Calculated properties

[MS2] Al2YLuO6 (R32): conventional cell volume (hexagonal axes) = 297.6 Å³, number of atoms in the cell = 30
[r2SCAN+rVV10] Ba2H7B (P3m1): conventional cell volume = 128.5 Å³, number of formula units Z = 1
[PBE] Ni3Ag3Sn2 (P-4m2): conventional cell volume (8 atoms) = 127.7 Å³, volume per atom = 15.97 Å³
[SevenNet-0 (machine-learned potential)] rock salt YSe (Fm-3m): conventional cell volume (8 atoms) = 193.2 Å³
[r²SCAN] PtNi2Ti (P4/mmm): conventional cell volume (4 atoms) = 50.86 Å³, volume per atom = 12.72 Å³
[PBEsol] Ni2CuW (I-4m2): conventional cell volume = 94.65 Å³, number of formula units Z = 2
[r²SCAN] GaAlIn2N3As (Pm): conventional cell volume = 124.7 Å³, number of formula units Z = 1
[r2SCAN+U] Mn16Ba16O41 (C2/m): conventional cell volume (146 atoms) = 2035 Å³
[MACE-MPA-0 (machine-learned potential)] Ga3PAs2 (Imm2): conventional cell volume (Z = 2) = 271.6 Å³
[PBEsol] KCdPS4 (I-4): conventional cell volume = 407.7 Å³, number of atoms in the cell = 14, volume per atom = 29.12 Å³
[r2SCAN+rVV10] La3CuSiS7 (P63): conventional cell volume = 535.7 Å³, number of formula units Z = 2
[r2SCAN+rVV10] Pt2Mo-type VNi2 (Immm): conventional cell volume = 66.02 Å³, number of formula units Z = 2
[r2SCAN+rVV10] AuO (C2/m): conventional cell volume = 119.3 Å³, number of atoms in the cell = 8, volume per atom = 14.91 Å³
[r²SCAN] CdMgSi2P4 (I-4): conventional cell volume = 336.6 Å³, number of formula units Z = 2, volume per atom = 21.04 Å³
[PET-MAD-S 1.6 (machine-learned potential)] GaAlRu3W (I4/mmm): conventional cell volume = 332.7 Å³, number of formula units Z = 4
[r2SCAN+rVV10] ordered W0.5Mo0.5S2 (Pmm2): conventional cell volume = 118.7 Å³, number of atoms in the cell = 6, volume per atom = 19.79 Å³